Calculated properties

crystal & symmetry & system & theory & remark & result \\
\hline
CdCu$_{2}$GeSe$_{2}$Te$_{2}$ & #5 & - & r²SCAN+rVV10 & - & phonon free energy at 50 K 24 meV/atom; phonon free energy at 100 K 17 meV/atom; phonon free energy at 200 K -8 meV/atom; phonon free energy at 298 K -44 meV/atom; phonon free energy at 600 K -200 meV/atom; phonon free energy at 1000 K -467 meV/atom \\
ABW-type AlCsO$_{4}$Si & - & 300 K & r2SCAN meta-GGA & - & median speed of heat-carrying phonons along the lowest-κ direction 1.6 km s⁻¹ \\
Pt(111) on BaF2(110) (fluorite structure) & - & - & r²SCAN+rVV10 with HSE06 band edges & - & electron barrier height 5.13 eV \\
BaC$_{2}$F$_{6}$O$_{6}$S$_{2}$ & #15 & - & r²SCAN+rVV10 & - & Pugh's ductility index (B/G) 1.58; speed of longitudinal sound waves 3.11 km s⁻¹; sound velocity v$_{T}$ (shear mode) 1.82 km s⁻¹; average speed of sound 2.02 km s⁻¹; Debye temperature (Θ$_{D}$) 252 K; amorphous limit of the lattice thermal conductivity 0.66 W m⁻¹ K⁻¹ \\
Sb4Te3 & R-3m & at 300 K & r²SCAN+rVV10 & - & median speed of heat-carrying phonons along the lowest-κ direction 0.63 km s⁻¹; median τ$_{ph}$ (heat carriers, lowest-κ direction) 11 ps \\
AgCuCdSiTe4 & I-4 & -1% biaxial strain in the (110) plane & SevenNet-l3i5 (machine-learned potential) & - & lowest q = 0 optical phonon frequency ν$_{opt}$ (minus sign if imaginary) 32.22 cm^-1 \\
rutile O$_{2}$Sn & #136 & - & r²SCAN + spin-orbit coupling & - & a-axis Seebeck coefficient α$_{a}$ (undoped, T = 900 K) -782 uV/K; Seebeck coefficient along c at zero doping and T = 900 K -871 uV/K \\
ordered NiIn$_{0.5}$Ga$_{0.5}$ & #194 & - & r2SCAN meta-GGA & - & EFG V$_{zz}$ (Ni) -1.95 ×10²¹ V/m²; EFG asymmetry parameter η at the Ni site 0.00; Ni NQCC (absolute value) 7.66 MHz; highest Ni NQR frequency 3.83 MHz; EFG V$_{zz}$ (In) -5.47 ×10²¹ V/m²; EFG asymmetry parameter η at the In site 0.00 \\
Ge$_{6}$MgNi$_{6}$ & #191 & - & r2SCAN meta-GGA & - & spectral position of the reflectivity minimum 440 nm; reflectance R(λ$_{dip}$) 40 % \\
ordered Hf$_{0.5}$Zr$_{0.5}$O$_{2}$ & #7 & Y–Sc complex (Y$_{\mathrm{Hf}}$–Sc$_{\mathrm{Hf}}$), ordered alloy & r2SCAN meta-GGA & - & metastable transition level ε(0/-) measured from the VBM -0.01 eV; metastable transition level ε(-/2-) measured from the VBM 0.33 eV \\
S$_{2}$Sn & #227 & Sn self-interstitial, growth conditions most conducive to defect formation & r²SCAN with HSE06 band edges & further charges may be stable & midgap formation energy -0.06 eV \\
CsCl-type InLa & Pm-3m & - & HSE06 hybrid DFT & - & density of states within about 0.2 eV of the Fermi energy 0.292 states/eV per atom; mean Fermi velocity ⟨v$_{F}$⟩ 5.708 10⁵ m/s \\